First-principles data

DFT (r2SCAN) run on Zn₄Pd₃Ni in #139 finished: average QTAIM charge of Ni = -0.15 e, average QTAIM charge of Pd = -0.51 e, average QTAIM charge of Zn = 0.42 e
DFT (r2SCAN) run on IrRuLaP₂ in #129 finished: density of states at the Fermi level = 0.29 per eV per atom